Calculated properties

## In3Se2S [Cm, No. 8]
PBE+D3(BJ) results
cell volume V (Z = 4): 671.8 Å³

## CoNiCu2 [I-4m2, No. 119]
MACE-MPA-0 (machine-learned potential) results
volume of the conventional unit cell (Z = 2): 91.39 Å³

## rocksalt VC
r²SCAN results
cell volume V: 71.20 Å³
number of atoms in the cell: 8
volume per atom: 8.900 Å³

## SiSn [Imm2]
PET-MAD-S 1.6 (machine-learned potential) results
unit-cell volume: 325.4 Å³
number of formula units Z: 6

## Ca3Rh6Ge5 [Pmmn, No. 59]
r²SCAN results
cell volume V: 502.3 Å³
number of atoms in the cell: 28

## rock-salt PbSe [Fm-3m]
GGA-PBEsol results
unit cell volume: 227.4 Å³
number of atoms in the cell: 8

## CuNCO [Cmcm, No. 63]
HSE06+D3 results
remark: doubtful: two programs disagree under rVV10
cell volume (Z = 4): 211.0 Å³
volume per atom: 13.19 Å³

## ordered Mg0.4Hg0.6S0.2Te0.8 [R3m, No. 160]
r²SCANh results
unit cell volume (hexagonal axes, 30 atoms): 977.1 Å³
volume per atom: 32.57 Å³

## ordered CuBS1.5Se0.5 [Pc, No. 7]
GGA-PBEsol results
cell volume (16 atoms): 231.0 Å³

## RhCuAl4 [P4/mmm, No. 123]
GGA-PBEsol results
conventional cell volume (6 atoms): 98.10 Å³

## VFeSb [F-43m]
WC results
volume of the conventional unit cell: 188.2 Å³
number of atoms in the cell: 12
volume per atom: 15.68 Å³

## V4SiC2S [P-6m2]
r²SCAN results
unit-cell volume: 89.60 Å³
number of formula units Z: 1